DFT results

Within LAK, VAlS₃ (space group R32, #155) (remark: another spin order may be lower) is found to have a net moment per formula unit of 2.0 μB. SrCoCuZn (space group R3m) was studied in hybrid DFT (HSE06) (remark: another spin order may be lower), where its total magnetic moment equals 1.80 μB per formula unit. Within HSE06+D3, pyrite RuS2 (space group Pa-3) is found to have a magnetic moment of 0.00 μB per formula unit. LiScMg₂B₈ (space group P6/mmm, #191) was studied in DFT (r2SCAN), where its total magnetic moment equals 0.00 μB per formula unit.